r2SCAN+SOC predicts that Heusler MnPd2Sn has a net moment of 1.09 μB/atom. When MnPd2Sn (Fm-3m) is measured, the saturation moment per atom is 1.05 μB. DFT (r2SCAN) gives alpha-magnesium silver antimonide a net moment of 0.00 μB/atom. DFT (PBEsol) predicts that WAs2 [C2/m] has a net moment of 0.00 μB/atom. WC predicts that monoclinic Mg3VO4 [P2/c] has a net moment of 0.00 μB/atom.